We ran hybrid DFT (HSE06) on monoclinic ordered Ca2Pd2Mg0.5Zn0.5 in C2/m and found that its cell volume is 448.1 Å³, its number of atoms in the cell is 20 and its volume per atom is 22.40 Å³.
When Pt3IrSi2 in Cm is calculated with DFT-PBEsol (remark: doubtful: it relaxed to a cell whose proportions differ from the given one's by over 8%), the unit cell volume (12 atoms) is 179.8 Å³.
We ran DFT (LDA) on rhombohedral K4ZnPAs in R3m and found that its conventional cell volume (hexagonal axes, Z = 3) is 678.9 Å³ and its volume per atom is 32.33 Å³.
We ran DFT-PBEsol on monoclinic Sn3Si4C5Ge2 in Cm and found that its cell volume (Z = 2) is 422.2 Å³ and its volume per atom is 15.08 Å³.
We ran DFT (r2SCAN) on hexagonal La3AgAl3Sn2 in P-62m and found that its volume of the conventional unit cell (9 atoms) is 230.8 Å³.
We ran GFN1-xTB (tight binding) on monoclinic Ga2AlAs3 in Cc and found that its unit cell volume is 556.5 Å³, its number of atoms in the cell is 24 and its volume per atom is 23.19 Å³.
We ran PET-OMat-S (machine-learned potential) on tetragonal Ti2Ga3 in P4/m and found that its volume of the conventional unit cell is 158.6 Å³ and its number of formula units Z is 2.
We ran DFT (r2SCAN) on spinel MgIn2O4 in Fd-3m and found that its volume of the conventional unit cell is 715.6 Å³, its number of atoms in the cell is 56 and its volume per atom is 12.78 Å³.
When hexagonal Li3P in P63/mmc is calculated with DFT (LDA), the unit-cell volume is 111.5 Å³ and the number of formula units Z is 2.
We ran DFT-PBEsol on orthorhombic YLaCu in Cmcm and found that its conventional cell volume is 312.6 Å³ and its number of formula units Z is 4.
We ran PBEsol+U on orthorhombic Ti4N3O in Cmmm and found that its unit-cell volume (16 atoms) is 152.8 Å³.
When orthorhombic Sr6P3O in Cmc21 is calculated with r2SCAN+rVV10, the cell volume (40 atoms) is 1232 Å³.
When monoclinic ordered Cd0.2Zn0.8Se0.6Te0.4 in C2 is calculated with hybrid DFT (HSE06), the unit cell volume is 529.9 Å³ and the number of atoms in the cell is 20.
When NaLi2O9 in Imm2 is calculated with DFT-PBEsol, the cell volume V (24 atoms) is 252.4 Å³.
When CaAl2O4 in P21/m is calculated with optB86b-vdW, the unit cell volume (Z = 2) is 146.3 Å³.
When orthorhombic NiCu in Amm2 is calculated with MACE-MPA-0 (machine-learned potential), the cell volume (Z = 2) is 45.48 Å³.
When orthorhombic CaZn6Ga6 in Immm is calculated with DFT (r2SCAN), the volume of the unit cell is 435.5 Å³ and the number of atoms in the cell is 26.
We ran DFT-PBEsol on monoclinic RhCu3Ag in Cm and found that its conventional cell volume is 129.3 Å³, its number of atoms in the cell is 10 and its volume per atom is 12.93 Å³.
We ran DFT (r2SCAN) on cubic Mg2Ni6BC in Fm-3m and found that its unit cell volume is 441.2 Å³ and its number of formula units Z is 4.
We ran DFT-PBEsol on cubic LuTbFe4 in F-43m and found that its unit cell volume (24 atoms) is 348.6 Å³.
We ran DFT-PBEsol on AuCu3-type ScIn3 and found that its volume of the conventional unit cell (Z = 1) is 88.31 Å³ and its volume per atom is 22.08 Å³.
We ran DFT (r2SCAN) on monoclinic CaIrO4 in P21/c and found that its unit cell volume (Z = 2) is 141.3 Å³.
When tetragonal Mg6MnVO8 in P4/mmm is calculated with r2SCAN+U, the unit-cell volume is 154.6 Å³ and the number of atoms in the cell is 16.
We ran DFT (r2SCAN) on triclinic Li2Co(SO4)F2 in P-1 and found that its unit cell volume (Z = 2) is 201.2 Å³ and its volume per atom is 10.06 Å³.